Calculations on WSeS [Imm2, no. 44] with HSE06+D3 yield an energy relative to the C2/m ordering with 65% unlike pairs of 0.327 meV/atom.